| compound | symmetry | theory | result |
|---|---|---|---|
| Y2NiPt2 | Immm | r2SCAN meta-GGA | DOS(E$_{F}$) (with SOC) 0.79 per eV per atom; cohesive energy E$_{c}$ including the spin-orbit interaction 5.58 eV atom⁻¹ |
| Ta$_{2}$RuAu | I4/mmm | r2SCAN meta-GGA | orbital-resolved DOS at E$_{F}$ for Ta 5d (eV⁻¹ per Ta atom) 0.85; orbital-resolved DOS at E$_{F}$ for Ru 4d (eV⁻¹ per Ru atom) 0.58; orbital-resolved DOS at E$_{F}$ for Au 5d (eV⁻¹ per Au atom) 0.084 |